compound & symmetry & system & theory & remark & result \\
\hline
MoNiCu2 (110) & P4mm & 7.3 Å slab & r²SCAN & - & work function 4.41 eV \\
TiCuGa & P-6m2 & - & r²SCAN & - & mean Bader charge (Ti) 1.28 e; mean Bader charge (Cu) -0.69 e; mean Bader charge (Ga) -0.59 e \\
CuGaCl4 & P-42c & - & r²SCAN & signs depend on the cell's orientation & piezoelectric strain coefficient (d14) 6.7 pC/N; piezoelectric strain coefficient (d36) 14.7 pC/N \\
Sr2YS3 & Fddd & - & r2SCAN+rVV10 & - & states at the Fermi level per eV per atom of its element (Sr 4d) 0.34; states at the Fermi level per eV per atom of its element (Y 4d) 0.80; states at the Fermi level per eV per atom of its element (S 3p) 0.044 \\
L12 CuAu3 & - & - & r²SCAN & - & absorption of a small sphere in water (400 to 700 nm) 29 μm²/μm³; absorption of a small sphere in water (700 to 1350 nm) 1.1 μm²/μm³ \\
V12FeGe3 & Pmmm & - & r²SCAN & - & resistivity times mean free path along worst axis 18.6 ×10⁻¹⁶ Ω m²; spin polarisation of current -16 % \\
Ag(001) on MoSi2(101) (molybdenum disilicide structure) & - & - & r2SCAN+rVV10 & - & work of separation 2.40 J/m²; work of adhesion (at most twice the metal's surface energy) 2.40 J/m²; contact angle 31 degrees; spacing 1.93 Å \\
Sm3CuSiS7 (10-10) & P63 & - & r2SCAN+rVV10 & - & surface energy 0.87 J/m² \\